Calculated properties

Formula  Space group  Theory  Result
monoclinic NaLiBa3Ca5B6N12  No. 8  r2SCAN  volume of the conventional unit cell (56 atoms) 822.1 Å³
orthorhombic CuAuSe  No. 62  r2SCAN+rVV10  volume of the conventional unit cell (12 atoms) 232.4 Å³
rhombohedral Al2SeS  No. 160  PBE+D3(BJ)  volume of the conventional unit cell (hexagonal axes) 274.8 Å³; number of formula units Z 3
monoclinic Hg2Zn3S4Te  No. 8  PET-OMAD-S (machine-learned potential)  volume of the conventional unit cell 465.5 Å³; number of formula units Z 2
hexagonal CoMoN2  No. 194  PBEsol  volume of the conventional unit cell 74.32 Å³; number of atoms in the cell 8; volume per atom 9.290 Å³
Sc3InN4  C2/c  PBE  volume of the conventional unit cell (32 atoms) 381.2 Å³
hexagonal K2Cu2SeTe  No. 187  HSE06  volume of the conventional unit cell 162.8 Å³; number of formula units Z 1
Pd5AuAs  P4/mmm  r2SCAN  volume of the conventional unit cell 111.7 Å³; number of formula units Z 1
CdI2-type silicon(IV) sulfide  -  r2SCAN+D4  volume of the conventional unit cell (Z = 1) 55.00 Å³; volume per atom 18.33 Å³
monoclinic Sc2InAl3N6  No. 6  SOGGA  volume of the conventional unit cell (12 atoms) 119.4 Å³
monoclinic cesium trichlorotitanate(III) (CsTiCl3)  No. 12  r2SCAN+U  volume of the conventional unit cell (Z = 8) 1165 Å³
orthorhombic InAl4As3Sb2  No. 44  PBEsol  volume of the conventional unit cell 528.0 Å³; number of formula units Z 2
tetragonal Mn4FeIr3  No. 139  r2SCAN  volume of the conventional unit cell (16 atoms) 215.9 Å³
tetragonal CsHg4  No. 139  r2SCAN+rVV10  volume of the conventional unit cell (Z = 2) 318.7 Å³
monoclinic Nd2Tb4O8(O2)  No. 12  r2SCAN  volume of the conventional unit cell 446.1 Å³; number of atoms in the cell 32
rhombohedral SiSb  No. 160  LDA  volume of the conventional unit cell (hexagonal axes) 323.3 Å³; number of formula units Z 6
orthorhombic Ga3AlP3As  No. 38  MS0  volume of the conventional unit cell 337.3 Å³; number of formula units Z 2; volume per atom 21.08 Å³
monoclinic Cd3Zn2Te3Se2  No. 8  PBEsol  volume of the conventional unit cell 579.9 Å³; number of formula units Z 2; volume per atom 28.99 Å³
orthorhombic Sc5AsTe4  No. 71  SCAN+rVV10  volume of the conventional unit cell (20 atoms) 485.0 Å³
orthorhombic calcium chromate(VI) (CaCrO4)  No. 63  r2SCAN  volume of the conventional unit cell 327.4 Å³; number of formula units Z 4
tetragonal Sr2ZrNbO6  No. 123  PBEsol  volume of the conventional unit cell 135.5 Å³; number of formula units Z 1
tetragonal CdHg2SeTe2  No. 119  PBEsol  volume of the conventional unit cell 391.1 Å³; number of atoms in the cell 12; volume per atom 32.59 Å³
tetragonal germanium disulphide  No. 122  r2SCAN+rVV10  volume of the conventional unit cell (12 atoms) 279.6 Å³
monoclinic Zr2NiS4  No. 8  BEEF-vdW  volume of the conventional unit cell (14 atoms) 276.4 Å³
hexagonal Cs2KCd3As3  No. 193  r2SCAN+rVV10  volume of the conventional unit cell (Z = 2) 591.8 Å³
orthorhombic Tl2Ni2Si2O7  No. 40  PBE+U  volume of the conventional unit cell (52 atoms) 762.3 Å³
hexagonal cadmium(II) telluride  -  r2SCAN  volume of the conventional unit cell 141.2 Å³; number of atoms in the cell 4
tetragonal V3Ni4  No. 139  PBEsol  volume of the conventional unit cell (Z = 2) 160.3 Å³; volume per atom 11.45 Å³
tetragonal Zn5S4Se  No. 119  Stillinger-Weber (force field)  volume of the conventional unit cell (20 atoms) 408.8 Å³; volume per atom 20.44 Å³
cubic potassium fluoride (KF)  No. 225  PBEsol+D3(BJ)  volume of the conventional unit cell 142.7 Å³; number of formula units Z 4
tetragonal HeBa4Sc4O10  No. 123  r2SCAN  volume of the conventional unit cell 284.6 Å³; number of atoms in the cell 19
InGa4AlAs6  P3m1  SevenNet-l3i5 (machine-learned potential)  volume of the conventional unit cell 297.1 Å³; number of formula units Z 1